HSE06 predicts that VAu4 (space group I4/m) (remark: not the ground state) has a conventional cell volume of 170.0 Å³ and a number of atoms in the cell of 10.